First-principles data

Compound & Symmetry & Functional & Nearest neighbours (Ca–Rh) [Å] & Nearest neighbours (Ca–Ge) [Å] \\
\hline
monoclinic Ca$_{4}$RhGe & C2/c & r²SCAN & 2.89 & 3.07 \\